Computed values

## CsPtUO6 (Imma)
r2SCAN meta-GGA results
unit cell volume: 604.1 Å³
number of formula units Z: 4
volume per atom: 16.78 Å³

## SrFI (P4/nmm)
r2SCAN meta-GGA results
unit cell volume: 166.4 Å³
number of atoms in the cell: 6

## Cd2 Mg1 Se2 Te1 (Imm2, orthorhombic)
r2SCAN meta-GGA results
unit cell volume: 362.2 Å³
number of atoms in the cell: 12

## Al2 In1 N6 Sc1 Y2 (C2/m, monoclinic)
r2SCAN meta-GGA results
unit cell volume (24 atoms): 283.7 Å³

## S7 Te1 W3 Zr1 (P3m1, trigonal)
rev-vdW-DF2 results
unit cell volume: 236.8 Å³
number of atoms in the cell: 12

## Cd3 Hg1 S4 (R3m, rhombohedral)
Stillinger-Weber (force field) results
unit cell volume (hexagonal axes): 597.8 Å³
number of formula units Z: 3
volume per atom: 24.91 Å³

## rhombohedral LAO
r²SCAN+D4 results
unit cell volume (hexagonal axes): 324.8 Å³
number of formula units Z: 6

## La3CuO2Se3 (Pnma)
r2SCAN meta-GGA results
unit cell volume (36 atoms): 756.0 Å³
volume per atom: 21.00 Å³

## Au2 Cl3 I3 K2 (Fmm2, orthorhombic)
DFT (PBE) results
unit cell volume: 1527 Å³
number of formula units Z: 4
volume per atom: 38.17 Å³

## Ag1 Se1 (C2/c, monoclinic)
PET-OMAD-S (machine-learned potential) results
remark: doubtful: it relaxed to a cell whose proportions differ from the given one's by over 8%
unit cell volume (Z = 4): 156.3 Å³

## Sr4Al6WO16 (I-43m)
r2SCAN meta-GGA results
unit cell volume: 866.2 Å³
number of atoms in the cell: 54
volume per atom: 16.04 Å³

## Ag1 Ti4 Zn1 (P4/mmm, tetragonal)
HSE06 hybrid DFT results
unit cell volume: 99.76 Å³
number of formula units Z: 1

## B2 BeTi
DFT (PBEsol) results
unit cell volume (2 atoms): 24.51 Å³

## Al1 Nb2 O8 Y1 (C2, monoclinic)
r2SCAN meta-GGA results
unit cell volume: 260.3 Å³
number of atoms in the cell: 24

## NbInS2 (P-6m2)
r2SCAN meta-GGA results
unit cell volume: 83.59 Å³
number of atoms in the cell: 4
volume per atom: 20.90 Å³

## Ta1 W4 Zr1 (P63mc, hexagonal)
r2SCAN meta-GGA results
unit cell volume: 215.0 Å³
number of atoms in the cell: 12

## As1 Hf1 Mn1 (Pnma, orthorhombic)
r2SCAN meta-GGA results
unit cell volume (12 atoms): 191.2 Å³

## Ag10Zn2AsP (I4/mmm)
PET-OMat-S (machine-learned potential) results
unit cell volume: 515.3 Å³
number of atoms in the cell: 28
volume per atom: 18.40 Å³

## NaIn2GaF6 (Fm-3m)
r2SCAN meta-GGA results
unit cell volume: 591.6 Å³
number of formula units Z: 4

## Ag1 Br4 Cu2 (P-42m, tetragonal)
r2SCAN meta-GGA results
unit cell volume: 188.9 Å³
number of formula units Z: 1

## Cd1 S3 Zn2 (P3m1, trigonal)
PET-OMAD-S (machine-learned potential) results
unit cell volume: 125.8 Å³
number of formula units Z: 1

## Ag5 Li3 (P4/mmm, tetragonal)
PET-MAD-S 1.6 (machine-learned potential) results
unit cell volume: 141.5 Å³
number of atoms in the cell: 8
volume per atom: 17.68 Å³

## Os6AlSi (P4/mmm)
MS-PBEl results
unit cell volume (Z = 1): 110.5 Å³

## As2 Mg1 Sn2 (I41/amd, tetragonal)
r²SCAN+rVV10 results
unit cell volume (20 atoms): 580.0 Å³
volume per atom: 29.00 Å³

## NaLiBi2O6 (R3)
PBEsol+D3(BJ) results
unit cell volume (hexagonal axes): 377.5 Å³
number of atoms in the cell: 30

## Br1 Cl5 Co2 (Amm2, orthorhombic)
rev-vdW-DF2 results
unit cell volume: 350.0 Å³
number of formula units Z: 2

## As4 Ca1 Co4 La1 (P4/mmm, tetragonal)
SevenNet-0 (machine-learned potential) results
unit cell volume: 170.2 Å³
number of formula units Z: 1

## Au11 Mn3 (C2/m, monoclinic)
r2SCAN meta-GGA results
unit cell volume: 476.6 Å³
number of formula units Z: 2

## Ga8 Pb1 Se20 Zn6 (I-4, tetragonal)
r²SCAN+rVV10 results
unit cell volume: 1688 Å³
number of formula units Z: 2

## Cd2 Sc1 Zn1 (F-43m, cubic)
r2SCAN meta-GGA results
unit cell volume: 306.5 Å³
number of formula units Z: 4

## 4H-germanium
MACE-MPA-0 (machine-learned potential) results
unit cell volume (8 atoms): 188.0 Å³

## Cu2 Mg1 Se4 Sn1 (P-42m, tetragonal)
DFT (PBEsol) results
unit cell volume (Z = 1): 189.2 Å³